First-principles data

Within r2SCAN+rVV10, Ag2ZnSnS4 in I-4 is found to have a unit cell volume of 361.9 Å³ and a number of atoms in the cell of 16. layered monoclinic GeS₂ was studied in RPBE (remark: it relaxed far from the starting structure), where its unit cell volume (Z = 16) equals 1776 Å³. Within r2SCAN+U, iron oxide (Fe₃O₄) in R3̄ is found to have a unit cell volume (hexagonal axes) of 1751 Å³, a number of atoms in the cell of 126 and a volume per atom of 13.90 Å³. magnesium beryllium lead sulfide (MgBePb₄S₆) in Cm was studied in hybrid DFT (HSE06), where its unit cell volume (Z = 2) equals 631.6 Å³. Ruddlesden-Popper Ba₂ZrS₄ was studied in DFT-LDA, where its unit cell volume equals 368.1 Å³, its number of formula units Z equals 2 and its volume per atom equals 26.29 Å³. Within optB86b-vdW, half-Heusler HfCoSb is found to have a unit cell volume (Z = 4) of 218.8 Å³ and a volume per atom of 18.23 Å³. PdAuIn in Imma was studied in hybrid DFT (HSE06), where its unit cell volume equals 250.7 Å³ and its number of formula units Z equals 4. Within DFT (PBEsol), GaAsAl₄N₂P₄ in Cm is found to have a unit cell volume of 412.1 Å³ and a number of atoms in the cell of 24.